Computed values

| formula | symmetry | system | method | remark | result |
|---|---|---|---|---|---|
| CaPuO<sub>8</sub>Se<sub>2</sub> | P-1 | - | r2SCAN meta-GGA | - | electron effective mass 34.00 electron masses |
| NaCl-type ErP | - | p-type carriers | HSE06 hybrid DFT | - | highest power factor over relaxation time (300 K) 1.7 ×10¹⁰ W/(m K² s); highest power factor over relaxation time (600 K) 5.8 ×10¹⁰ W/(m K² s); highest power factor over relaxation time (900 K) 11 ×10¹⁰ W/(m K² s) |
| CuBaF<sub>6</sub> | R-3m | - | r2SCAN meta-GGA | has imaginary modes; may be too low, without LO-TO splitting | highest phonon frequency 597 cm-1 |
| Pt<sub>4</sub>ZrS<sub>5</sub>Se<sub>5</sub> | Cm | - | r²SCAN+D3(BJ) | - | lattice constant a 30.83 Å; lattice constant b 3.647 Å; lattice constant c 5.630 Å; density 7.487 g/cm³; mean distance to the nearest neighbour 2.449 Å; β of the conventional cell 91.26 ° |
| RuRb<sub>2</sub>F<sub>8</sub> | C2/m | - | r²SCAN shifted to the HSE06 gap | - | onset of direct absorption at 1 per μm 3.52 eV; onset of direct absorption at 10 per μm 4.75 eV; direct absorption at 589 nm 0.00 per μm |
| amorphous In66Zn16Ga11Sn7 oxide | - | - | r²SCAN+rVV10 | a learned potential made the glass; this method failed its lab check; its conductivities tend to be low | Allen-Feldman thermal conductivity at 300 K 0.795 W/(m K); thermal diffusivity at 300 K 0.314 mm²/s |
| CoB(001) surface | Pnma | CoB termination above CoB | r2SCAN meta-GGA | - | outer atoms move out from slab middle (Co) -0.15 Å; outer atoms move out from slab middle (B) -0.11 Å |
| ZnCd<sub>2</sub>MgTe<sub>4</sub> | I-4 | - | r²SCAN+rVV10 | - | rms displacement at 298 K (Mg, c) 0.136 Å; rms displacement at 298 K (Mg, perpendicular to c) 0.139 Å; rms displacement at 298 K (Cd, c) 0.148 Å; rms displacement at 298 K (Cd, perpendicular to c) 0.147 Å; rms displacement at 298 K (Zn, c) 0.136 Å; rms displacement at 298 K (Zn, perpendicular to c) 0.138 Å |
| ScMg4Pd5 | P4/mmm | - | r2SCAN meta-GGA | - | states at the Fermi level 0.39 per eV per atom |
| Zn<sub>2</sub>AuHf | Cmcm | - | r2SCAN meta-GGA | - | interband ε2 (3 eV) 15; interband ε2 (5 eV) 8.8 |
| BiIn<sub>2</sub>Au<sub>3</sub> | Cmcm | - | r2SCAN meta-GGA | - | width of hyperbolic range 0.00 eV; mean interband ε2 from 800 to 2500 nm 61 |
| GeO | I4/m | - | r²SCAN+rVV10 | - | gap slope with pressure -396 meV/GPa; computed gap slope with log volume 6.51 eV; computed least direct gap slope with log volume 6.01 eV; hydrostatic bulk modulus 16.4 GPa |